Simulation summary

PbTi2SnO6 (P4mm) by DFT (PBEsol) => cell volume (10 atoms) 129.6 Å³, volume per atom 12.96 Å³
Pb4CuSe4I (P3m1) by HSEsol => cell volume (10 atoms) 280.5 Å³
ThPd2 (I4/mmm) by r2SCAN meta-GGA => cell volume (Z = 4) 251.3 Å³, volume per atom 20.94 Å³
LiInTh2N4 (Cmmm) by r2SCAN meta-GGA => cell volume (16 atoms) 243.8 Å³
Cu3Ti-type Cu3Sn by r2SCAN+rVV10 => cell volume (8 atoms) 110.6 Å³, volume per atom 13.83 Å³
Li2Mn(HPO4)(PO4) (P21) by r2SCAN+U => cell volume (Z = 2) 283.4 Å³
HfMnPtRh (F-43m) by DFT (PBEsol) => cell volume 250.6 Å³, number of atoms in the cell 16, volume per atom 15.66 Å³
ordered Cd0.5Hg0.5Se0.25Te0.75 (R3m) by Stillinger-Weber (force field) => cell volume (hexagonal axes) 776.2 Å³, number of atoms in the cell 24
CsPaO3 (Fd-3m) by r2SCAN meta-GGA => cell volume 1604 Å³, number of formula units Z 16
ZrRuP2 (P63/mmc) by r2SCAN+rVV10 => cell volume 128.6 Å³, number of atoms in the cell 8, volume per atom 16.07 Å³
VN (P-62m) by HSE06 hybrid DFT => cell volume 53.81 Å³, number of atoms in the cell 6
RhSn4 (Ccce) by r2SCAN meta-GGA => cell volume (20 atoms) 466.1 Å³
cubic Sb2O3 by r2SCANh => cell volume (80 atoms) 1444 Å³
BaThCuZnSi2 (P3m1) by r2SCAN meta-GGA => cell volume (Z = 1) 139.7 Å³, volume per atom 23.29 Å³
ordered Ga0.8Al0.2P (Imm2) by r2SCAN+D3(BJ) => cell volume (20 atoms) 401.1 Å³
Cd2Be4Se3Te3 (P3m1) by MS-B86bl => cell volume 286.9 Å³, number of formula units Z 1
Mo (Im-3m) by DFT (PBE) => cell volume 31.82 Å³, number of atoms in the cell 2
Sr4ZnCdBi4 (Cm) by DFT (PBEsol) => cell volume 669.2 Å³, number of formula units Z 2
MgLaZn (P-62m) by r2SCAN meta-GGA => cell volume (Z = 3) 227.3 Å³
W2Ru5Ir (Amm2) by DFT (PBEsol) => cell volume (16 atoms) 222.9 Å³, volume per atom 13.93 Å³
SrMg5Se2S4 (C2) by DFT (PBEsol) => cell volume 476.4 Å³, number of formula units Z 2, volume per atom 19.85 Å³
PdCoO2 delafossite by DFT (PBE) => cell volume (hexagonal axes, 12 atoms) 127.6 Å³
K2CdGeS4 (I-4) by MACE-MPA-0 (machine-learned potential) => cell volume (Z = 2) 446.3 Å³, volume per atom 27.89 Å³
AgAuSn2Sb2 (P-4m2) by HSE06 hybrid DFT => cell volume (Z = 1) 157.9 Å³, volume per atom 26.32 Å³